First-principles data

ScPOTeSe2 [P1] was studied in r2SCAN, where its density ρ equals 3.951 g/cm³, its average nearest-neighbor distance ⟨d$_{NN}$⟩ equals 1.992 angstrom, its a equals 5.052 angstrom, its b equals 6.112 angstrom, its lattice parameter c equals 6.276 angstrom and its Sc-site bond distance averaged over the first neighbor shell equals 1.976 angstrom.
CaZnP [C2/m] was studied in r2SCAN, where its temperature coefficient of the valence band edge at 300 K (fixed lattice) equals 0.06 meV/K, its VBM ZPR (fixed lattice) equals 31 meV and its phonon-induced shift of the valence band top at T = 300 K in a fixed cell equals 39 meV.
Cd$_{4}$BeTe$_{5}$ [R3m] (under uniaxial strain of -1% in the [0001] direction) was studied in MACE-MPA-0 (machine-learned potential), where its E$_{strain}$ equals 0.621 meV per atom and its applied uniaxial stress (σ > 0 for tension) equals -0.584 GPa.
Within r2SCAN+rVV10, RbCuPaSe$_{3}$ [Cmcm] is found to have a per-atom electron population of the occupied Rb(4p) states of 6.0, a Rb 4p-band center vs. VBM (occupied states) of -11.86 eV, a per-atom electron population of the occupied Cu(3d) states of 9.7, a Cu 3d-band center vs. VBM (occupied states) of -2.77 eV, a per-atom electron population of the occupied Pa(6d) states of 2.5 and a per-atom electron population of the occupied Pa(5f) states of 1.9.
Within revTPSS, InNbO$_{4}$ [P2/c] is found to have a calculated lowest direct band-gap energy E$_{dir}$ of 3.463 eV.
Tl2HfI4Cl2 [C2/m] was studied in r2SCAN+rVV10, where its electric field gradient V$_{zz}$ at Tl equals 2.56 ×10²¹ V/m², its η of the EFG at Tl equals 0.50, its electric field gradient V$_{zz}$ at Hf equals -26.6 ×10²¹ V/m², its η of the EFG at Hf equals 0.02, its Hf quadrupolar coupling magnitude equals 2166 MHz and its highest NQR transition frequency for Hf equals 464 MHz.
A self-trapped electron in epsilon-Ag2V4O11 [C2/m] was studied in r2SCAN (remark: no self-trapped carrier was found), where its E$_{trap}$ equals 0.00 eV.
Within r2SCAN+rVV10, andalusite-type Al$_{2}$SiO$_{5}$(001) with a Pt(111) overlayer (remark: this method failed a lab check: a work of adhesion's change between two substrates) is found to have an interfacial work of separation of 0.98 J m⁻², a work of adhesion (limited to the metal's work of cohesion) of 0.98 J m⁻² and an equilibrium contact angle of 122 degrees.
Within r2SCAN on a learned potential's paths, O vacancy migration in hexagonal InGaO$_{3}$ [P6$_{3}$/mmc] (ion charge: -2, path: the easiest that leads in all three directions) is found to have a migration energy for three-dimensional diffusion of 1.42 eV.
Within r2SCAN, BaCO$_{3}$ [Pmmn] is found to have an average Bader charge of Ba of 1.67 e, an average Bader charge of C of 2.31 e and an average Bader charge of O of -1.33 e.
Sc$_{6}$RuGa$_{2}$ [P-62m] was studied in r2SCAN, where its bandwidth of hyperbolic dispersion equals 0.00 eV and its average imaginary part of the interband relative permittivity (800–2500 nm) equals 42.
La$_{2}$C [Fd-3m] was studied in r2SCAN, where its average Bader charge of La equals 1.05 e and its average Bader charge of C equals -2.01 e.